First-principles data

| formula | functional | ħω_po [meV] |
|---|---|---|
| alpha-SnWO$_4$ | phonons at Γ and the response to a field (r²SCAN) | 54 |